| compound | space group | functional | result |
|---|---|---|---|
| CsPb2GaF8 | P-1 | DFT-r2SCAN | mean Bader effective charge QB of Cs 0.93 e; mean Bader effective charge QB of Pb 1.60 e; mean Bader effective charge QB of Ga 2.17 e; mean Bader effective charge QB of F -0.79 e |
| Ni6CoCr | Amm2 | DFT-r2SCAN | mean Bader effective charge QB of Cr 0.83 e; mean Bader effective charge QB of Co 0.06 e; mean Bader effective charge QB of Ni -0.15 e |
| PbAg2BaF8 | I-4 | DFT-r2SCAN | mean Bader effective charge QB of Ag 0.82 e; mean Bader effective charge QB of Ba 1.74 e; mean Bader effective charge QB of Pb 2.47 e; mean Bader effective charge QB of F -0.73 e |
| C14H11NO | P-1 | r²SCAN+rVV10 | mean Bader effective charge QB of C 0.11 e; mean Bader effective charge QB of H 0.10 e; mean Bader effective charge QB of O -1.24 e; mean Bader effective charge QB of N -1.34 e |
| Zn4NbZr5 | P4/mmm | DFT-r2SCAN | mean Bader effective charge QB of Zr 1.01 e; mean Bader effective charge QB of Nb -0.76 e; mean Bader effective charge QB of Zn -1.08 e |
| NiPd2Pt5 | I4/mmm | DFT-r2SCAN | mean Bader effective charge QB of Ni 0.59 e; mean Bader effective charge QB of Pd 0.10 e; mean Bader effective charge QB of Pt -0.16 e |
| Ag2Ba2F7 | C2/m | DFT-r2SCAN | mean Bader effective charge QB of Ag 1.01 e; mean Bader effective charge QB of Ba 1.71 e; mean Bader effective charge QB of F -0.78 e |
| Al6Ga2Ag | C2/c | DFT-r2SCAN | mean Bader effective charge QB of Ag -1.47 e; mean Bader effective charge QB of Ga -0.94 e; mean Bader effective charge QB of Al 0.56 e |
| Nb2Ti3Ge3 | P6_3/mcm | DFT-r2SCAN | mean Bader effective charge QB of Ti 1.20 e; mean Bader effective charge QB of Nb 0.65 e; mean Bader effective charge QB of Ge -1.64 e |
| Ga6La5Ca | Cmmm | DFT-r2SCAN | mean Bader effective charge QB of Ca 1.31 e; mean Bader effective charge QB of La 1.20 e; mean Bader effective charge QB of Ga -1.22 e |
| ZnCd2Hg2Se5 | I-4m2 | r²SCAN+rVV10 | mean Bader effective charge QB of Hg 0.44 e; mean Bader effective charge QB of Cd 0.80 e; mean Bader effective charge QB of Zn 0.84 e; mean Bader effective charge QB of Se -0.66 e |
| IrAg2KF8 | P2/m | DFT-r2SCAN | mean Bader effective charge QB of K 0.90 e; mean Bader effective charge QB of Ag 1.02 e; mean Bader effective charge QB of Ir 2.20 e; mean Bader effective charge QB of F -0.64 e |
| NbY3O7 | P-1 | DFT-r2SCAN | mean Bader effective charge QB of Y 2.25 e; mean Bader effective charge QB of Nb 2.90 e; mean Bader effective charge QB of O -1.38 e |
| NbAg6F12 | R-3 | DFT-r2SCAN | mean Bader effective charge QB of Ag 0.88 e; mean Bader effective charge QB of Nb 3.14 e; mean Bader effective charge QB of F -0.70 e |
| Fe10YSi2 | Immm | DFT-r2SCAN | mean Bader effective charge QB of Y 1.65 e; mean Bader effective charge QB of Fe -0.05 e; mean Bader effective charge QB of Si -0.59 e |
| CmTeF | P4/nmm | DFT-r2SCAN | Bader partial charge averaged over Cm sites 1.89 e; mean Bader effective charge QB of Te -1.04 e; mean Bader effective charge QB of F -0.85 e |